Computed values

r2SCAN with HSE06 band edges predicts that the Cu_Li defect in Li₄SeO₅ (C2/c) (8f (0.11, 0.17, 0.44), growth conditions giving the lowest defect formation energy) has a formation energy with Fermi level at valence band top (charge +1) of -0.60 eV, a formation energy with Fermi level at valence band top (charge 0) of 1.91 eV, a formation energy with Fermi level at valence band top (charge -1) of 6.21 eV and a formation energy with Fermi level at valence band top (charge -2) of 10.36 eV.
r2SCAN with HSE06 band edges gives the V_O defect in Rb₂MoO₂F₄ (Ama2) (growth conditions most conducive to defect formation) (remark: further charges may be stable) a formation energy with Fermi level at valence band top (charge +2) of -4.01 eV and a formation energy with Fermi level at valence band top (charge +1) of -2.48 eV.
r2SCAN+rVV10 with HSE06 band edges predicts that the Mg_Na defect in K₆Na₃GaSb₄ (P6₃/mmc) (growth conditions most conducive to defect formation) (remark: further charges may be stable) has a formation energy with Fermi level at valence band top (charge +1) of -0.15 eV and a formation energy with Fermi level at valence band top (charge -1) of 2.94 eV.
r2SCAN with HSE06 band edges gives the V_Sr defect in Ba₂SrO₃ (Immm) (growth conditions most conducive to defect formation) (remark: further charges may be stable) a formation energy with Fermi level at valence band top (charge -1) of 3.15 eV and a formation energy with Fermi level at valence band top (charge -2) of 4.03 eV.
r2SCAN with HSE06 band edges predicts that the Hᵢ defect in orthorhombic Sr₂Si (Pnma) (growth conditions most conducive to defect formation) has a formation energy with Fermi level at valence band top (charge +1) of 0.26 eV and a formation energy with Fermi level at valence band top (charge -1) of 1.30 eV.
r2SCAN with HSE06 band edges predicts that the Sᵢ defect in KCuZrS₃ (Cmcm) (growth conditions most conducive to defect formation) (remark: further charges may be stable) has a formation energy with Fermi level at valence band top (charge 0) of 1.55 eV, a formation energy with Fermi level at valence band top (charge -1) of 3.16 eV and a formation energy with Fermi level at valence band top (charge -2) of 4.74 eV.
r2SCAN with HSE06 band edges predicts that the Hᵢ defect in BeCN₂ (I-42d) (growth conditions most conducive to defect formation) has a formation energy with Fermi level at valence band top (charge +1) of -0.60 eV, a formation energy with Fermi level at valence band top (charge 0) of 2.63 eV and a formation energy with Fermi level at valence band top (charge -1) of 5.15 eV.
r2SCAN with HSE06 band edges predicts that the Zr_Pr defect in NaPrO₂ (I4₁/amd) (growth conditions most conducive to defect formation) (remark: further charges may be stable) has a formation energy with Fermi level at valence band top (charge +1) of -2.75 eV and a formation energy with Fermi level at valence band top (charge 0) of 1.57 eV.
r2SCAN with HSE06 band edges predicts that the Li_Ca defect in CaSc₂O₄ (Cmcm) (growth conditions most conducive to defect formation) has a formation energy with Fermi level at valence band top (charge +1) of 1.33 eV, a formation energy with Fermi level at valence band top (charge 0) of 2.00 eV and a formation energy with Fermi level at valence band top (charge -1) of 2.89 eV.
r2SCAN with HSE06 band edges predicts that the Cr_Sn defect in Li₂ZnSnSe₄ (Pc) (growth conditions most conducive to defect formation) has a formation energy with Fermi level at valence band top (charge +2) of 1.16 eV, a formation energy with Fermi level at valence band top (charge +1) of 0.98 eV, a formation energy with Fermi level at valence band top (charge 0) of 1.26 eV, a formation energy with Fermi level at valence band top (charge -1) of 2.95 eV and a formation energy with Fermi level at valence band top (charge -2) of 5.60 eV.
r2SCAN+rVV10 with HSE06 band edges predicts that Rb on Ac's site in Rb3Ac2BiS6 (C2/m) (in the growth that favours it most) (remark: further charges may be stable) has a formation energy with Fermi level at valence band top (charge 0) of 2.63 eV, a formation energy with Fermi level at valence band top (charge -1) of 2.75 eV and a formation energy with Fermi level at valence band top (charge -2) of 3.58 eV.
r2SCAN with HSE06 band edges gives the Laᵢ defect in La₆WO₁₂ (R-3) (growth conditions most conducive to defect formation) (remark: further charges may be stable) a formation energy with Fermi level at valence band top (charge +3) of -5.66 eV, a formation energy with Fermi level at valence band top (charge +2) of -2.60 eV, a formation energy with Fermi level at valence band top (charge +1) of 0.85 eV and a formation energy with Fermi level at valence band top (charge 0) of 4.12 eV.
r2SCAN with HSE06 band edges gives the V_Sb defect in NbSbO₄ (Pna2₁) (growth conditions most conducive to defect formation) (remark: further charges may be stable) a formation energy with Fermi level at valence band top (charge +1) of 4.28 eV, a formation energy with Fermi level at valence band top (charge -1) of 5.00 eV and a formation energy with Fermi level at valence band top (charge -3) of 6.95 eV.
r2SCAN with HSE06 band edges predicts that interstitial N in Mg2ZnN2 (I4/mmm) (in equilibrium with the phases into which the crystal would decompose) has a formation energy with Fermi level at valence band top (charge +1) of 2.31 eV, a formation energy with Fermi level at valence band top (charge 0) of 3.04 eV and a formation energy with Fermi level at valence band top (charge -3) of 6.46 eV.
r2SCAN with HSE06 band edges predicts that the Ge_Sb defect in Hf₂ZrPt₄Sb₄ (I-42m) (Wyckoff position 4e (0, 0, 0.27), at the chemical potential limit most favorable to the defect) has a formation energy with Fermi level at valence band top (charge 0) of 1.13 eV and a formation energy with Fermi level at valence band top (charge -1) of 1.15 eV.
r2SCAN with HSE06 band edges gives Cu on Ge's site in CuGePS (R3m) (in the growth that favours it most) (remark: further charges may be stable) a formation energy with Fermi level at valence band top (charge 0) of 1.59 eV, a formation energy with Fermi level at valence band top (charge -1) of 1.64 eV, a formation energy with Fermi level at valence band top (charge -2) of 1.86 eV and a formation energy with Fermi level at valence band top (charge -3) of 2.46 eV.
r2SCAN with HSE06 band edges gives C on O's site in monoclinic ZrO2 (P21/c) (site 4e at 0.43 0.17 0.66, in the growth that favours it most) (remark: further charges may be stable) a formation energy with Fermi level at valence band top (charge -2) of 10.96 eV.
r2SCAN with HSE06 band edges predicts that the Mg_K defect in benitoite-type KMgP₃O₉ (growth conditions most conducive to defect formation) has a formation energy with Fermi level at valence band top (charge +1) of -1.35 eV, a formation energy with Fermi level at valence band top (charge 0) of 4.38 eV and a formation energy with Fermi level at valence band top (charge -1) of 10.73 eV.
r2SCAN with HSE06 band edges gives the F_O defect in Ba₆SrZr(BO₃)₆ (R-3) (18f (0.04, 0.87, 0.16), growth conditions giving the lowest defect formation energy) (remark: further charges may be stable) a formation energy with Fermi level at valence band top (charge +1) of -2.44 eV.
r2SCAN+rVV10 with HSE06 band edges gives the In_Mg defect in MgInAlTe₄ (I-4) (growth conditions most conducive to defect formation) a formation energy with Fermi level at valence band top (charge +1) of -1.11 eV and a formation energy with Fermi level at valence band top (charge -1) of 2.69 eV.
r2SCAN with HSE06 band edges gives the N_O defect in NASICON-type SrZr₄(PO₄)₆ (18f (0.0, 0.18, 0.09), growth conditions giving the lowest defect formation energy) a formation energy with Fermi level at valence band top (charge 0) of 2.44 eV and a formation energy with Fermi level at valence band top (charge -1) of 5.14 eV.
r2SCAN with HSE06 band edges predicts that the Oᵢ defect in orthorhombic WO₃ (Pbcn) (growth conditions most conducive to defect formation) (remark: further charges may be stable) has a formation energy with Fermi level at valence band top (charge +2) of -0.54 eV, a formation energy with Fermi level at valence band top (charge +1) of 1.16 eV, a formation energy with Fermi level at valence band top (charge 0) of 2.83 eV, a formation energy with Fermi level at valence band top (charge -1) of 5.59 eV and a formation energy with Fermi level at valence band top (charge -2) of 7.50 eV.
r2SCAN with HSE06 band edges gives Sn vacancy in Sr6SnO8 (Fm-3m) (in the growth that favours it most) a formation energy with Fermi level at valence band top (charge -3) of 10.86 eV and a formation energy with Fermi level at valence band top (charge -4) of 13.61 eV.
r2SCAN+rVV10 with HSE06 band edges predicts that the Zr_La defect in La₃CuSnSe₇ (P6₃) (growth conditions most conducive to defect formation) has a formation energy with Fermi level at valence band top (charge +1) of 0.16 eV, a formation energy with Fermi level at valence band top (charge 0) of 1.81 eV and a formation energy with Fermi level at valence band top (charge -1) of 3.53 eV.